r2SCAN+rVV10 predicts that InGaAsP in R3m, no. 160 has a magnetic moment of 0.00 μB per formula unit.
r²SCAN gives Ra2Pb(AsO4)2 in R-3m a magnetic moment of 0.00 μB per formula unit.
GGA-PBE gives Cs2SrCaBi2 in P-4m2, no. 115 a magnetic moment of 0.00 μB per formula unit.
r²SCAN predicts that KCuCl2F in P-1, no. 2 (remark: the magnetic order is undecided) has a magnetic moment of 0.00 μB per formula unit.
GGA-PBEsol gives Ir4CoAl5 in P4/mmm, no. 123 a magnetic moment of 0.27 μB per formula unit.
LAK predicts that Hf3FeRh2 in P4/mmm, no. 123 (remark: doubtful) has a magnetic moment of 1.44 μB per formula unit.
r2SCAN+rVV10 predicts that HfOCl2 in P21/m, no. 11 has a magnetic moment of 0.00 μB per formula unit.
r2SCAN+rVV10 predicts that CsUSe3 in Pm-3m, no. 221 has a magnetic moment of 0.00 μB per formula unit.
r²SCAN gives Hf2CrCo3 in R-3m a magnetic moment of 5.30 μB per formula unit.
GGA-PBEsol gives CrPt5 in P4/mmm, no. 123 a magnetic moment of 0.49 μB per formula unit.
LDA predicts that MnNiCl2Br2 in C2/m (remark: another spin order may be lower) has a magnetic moment of 6.91 μB per formula unit.
r²SCAN gives Li2BaSiO4 in I-42m, no. 121 a magnetic moment of 0.00 μB per formula unit.
r²SCAN predicts that Cs3SrEu4Mo8O32 in F222, no. 22 (remark: the magnetic order is undecided) has a magnetic moment of 25.00 μB per formula unit.
r2SCAN+rVV10 gives LiCaAl(OH)6 in R3, no. 146 a magnetic moment of 0.00 μB per formula unit.
r²SCAN gives Ca5CAs2 in P212121, no. 19 a magnetic moment of 0.00 μB per formula unit.
r²SCAN predicts that HoFeB4 in Pbam, no. 55 (remark: 4f moments left out; the magnetic order is undecided) has a magnetic moment of 0.00 μB per formula unit.